{"compound": "BiTaO4", "space_group": "Pmn21", "method": "SevenNet-l3i5 (machine-learned potential)", "unit cell volume [Å³]": 174.7, "number of atoms in the cell": 12}
{"compound": "tetragonal TiTaO4", "space_group": "P-421m", "method": "HSE06", "unit cell volume (12 atoms) [Å³]": 135.8}
{"compound": "tetragonal Ba2TeS", "space_group": "P4/mmm", "method": "SevenNet-l3i5 (machine-learned potential)", "unit cell volume [Å³]": 155.5, "number of formula units Z": 1}
{"compound": "monoclinic Fe5O5(OH)3", "space_group": "Cm", "method": "r2SCAN", "unit cell volume (Z = 2) [Å³]": 302.7}
{"compound": "tetragonal Ti2Co2Cu", "space_group": "P4/mbm", "method": "LDA", "unit cell volume (10 atoms) [Å³]": 123.3}
{"compound": "tetragonal Ti2MoRu", "space_group": "P4/mmm", "method": "LDA", "unit cell volume [Å³]": 57.27, "number of formula units Z": 1}
{"compound": "tetragonal Ta2Ni3", "space_group": "P4/nmm", "method": "PBEsol", "unit cell volume [Å³]": 132.9, "number of formula units Z": 2}
{"compound": "tetragonal Zr2ReRh", "space_group": "P4/mmm", "method": "r2SCAN", "unit cell volume [Å³]": 70.82, "number of formula units Z": 1, "volume per atom [Å³]": 17.70}
{"compound": "monoclinic FeNiB2", "space_group": "P21/m", "method": "PET-OMat-S (machine-learned potential)", "unit cell volume (8 atoms) [Å³]": 63.56, "volume per atom [Å³]": 7.944}
{"compound": "rhombohedral In2Ga2PSb3", "space_group": "R3m", "method": "PBEsol", "unit cell volume (hexagonal axes) [Å³]": 699.6, "number of formula units Z": 3}
{"compound": "orthorhombic Hg5ZnSe5Te", "space_group": "Pmm2", "method": "PBEsol", "unit cell volume (Z = 1) [Å³]": 345.3}
{"compound": "HfNb2Sn", "space_group": "P21/m", "method": "PET-OMat-S (machine-learned potential)", "unit cell volume [Å³]": 163.7, "number of formula units Z": 2}